lanthanum protactinium carbide LaPaC₂ (R3̄m, #166), (101̄4) surface plane
functional: r2SCAN
remark: on (10−14), next to C, La and Pa, at a higher saddle than the lowest, with the bond at 1.19 Å
DFT-r2SCAN transition-state energy for bond cleavage in N₂: 0.32 eV